Pm-3m MgAg(110) on I41/amd GdVO4(100) by r2SCAN+rVV10 => shortest interatomic distance across the interface 1.98 Å, interfacial dipole energy -0.35 eV
LiCl(100) [Fm-3m]/ZnS(100) [F-43m] stack by r2SCAN+rVV10 => work of separation 0.304 J/m^2, shortest interatomic distance across the interface 2.50 Å, interfacial dipole energy -1.15 eV
C9H10EuN3O9 [P-1] by r2SCAN+rVV10 => bulk-to-shear modulus ratio 2.45, P-wave velocity VP 3.99 km/s, transverse speed of sound 2.05 km/s, average elastic wave velocity vm 2.29 km/s, Debye temperature TD 317 K, amorphous limit of the lattice thermal conductivity 0.97 W/(m K)
Nb4W5Mo [P4/mmm] by r2SCAN => Nb 4d PDOS at EF (states/eV/Nb atom) 0.32, W 5d PDOS at EF (states/eV/W atom) 0.39, Mo 4d PDOS at EF (states/eV/Mo atom) 0.23
TlLuBeS3 [Cmcm] by r2SCAN => V/N 23.0 Å^3/atom
AgVZr2N [P4/mmm] by r2SCAN => formation enthalpy -0.79 eV/atom
Au5Mn [P4/mmm] by r2SCAN => Mn local moment 4.15 μ_B
Pb3Au [I-42m] by r2SCAN => imaginary part of the dielectric constant due to interband transitions at 0.5 eV 205, imaginary part of the dielectric constant due to interband transitions at 0.75 eV 107, imaginary part of the dielectric constant due to interband transitions at 1 eV 74, imaginary part of the dielectric constant due to interband transitions at 1.25 eV 49, imaginary part of the dielectric constant due to interband transitions at 1.5 eV 41, imaginary part of the dielectric constant due to interband transitions at 2 eV 27
Cu2ScLaO4 [P-3m1] by SevenNet-l3i5+D3(BJ) (machine-learned potential) => frequency of the lowest Γ-point optical mode (negative values denote imaginary frequencies) 29.25 cm^-1
cubic Y2O3 [Ia-3], Ca on Y's site next to Hf on Y's site by HSE06 => ε(0/+1) − Ev 0.40 eV, Ec − ε(0/+1) 5.26 eV, ε(-1/0) − Ev 5.40 eV, Ec − ε(-1/0) 0.26 eV
Pd2Se3 [R-3c] by r2SCAN => hyperbolic window width 0.00 eV, average interband ε₂ between 800 and 2500 nm 41
Fe2Ac3LiO9 [P-3m1] by r2SCAN => θCW 602 K
tungstia [Pm-3m] by r2SCAN + SOC (remark: The undoped crystal's own electrons and holes change the coefficient by 10 μV/K or more up to 10¹⁸ per cm³ at 600 K and up to 10²⁰ at 900 K, and the second set's often at heavier doping and lower temperature too. Those values, of which some even have their sign reversed, hang on the gap, and on giving electrons and holes the same relaxation time. r2SCAN usually makes a gap too narrow. HSE06 gives these bands a gap of 1.51 eV) => thermoelectric power of the undoped crystal at 600 K -480 μV K⁻¹, thermoelectric power of the undoped crystal at 900 K -354 μV K⁻¹
Al4InSb5 [Imm2] by r2SCAN+rVV10 => V/N 30.2 Å^3/atom
MgAlF5·2H2O [Imma] by r2SCAN => vibrational frequency with the highest IR intensity 3668 cm^-1, intensity of the strongest infrared line 1659 km/mol, total IR intensity 6308 km/mol, wavenumber of the highest-lying longitudinal polar phonon 3716 cm^-1
Co7Nb2 [Fmmm], at 600 K by r2SCAN (remark: metallic, and in good metals electrons carry most of the heat; the lattice part leaves out scattering by electrons, so may be too high) => lattice thermal conductivity along the a axis 5.5 W/(m K), κph ∥ b 5.0 W/(m K), phonon thermal conductivity parallel to c 4.5 W/(m K)